Simulation summary

monoclinic Na$_3$LiNp$_2$Se$_6$ in C2/m was studied in r²SCAN+rVV10 shifted to the HSE06 gap, where its theoretical absorption edge offset above E$_g$ equals 0.08 eV, its photon energy at which the direct absorption coefficient reaches 10 μm⁻¹ equals 2.86 eV, its α at 589 nm (direct transitions only) equals 0.00 per μm and its photovoltaic efficiency limit of a 0.5 μm film from direct optical transitions equals 16.3 %.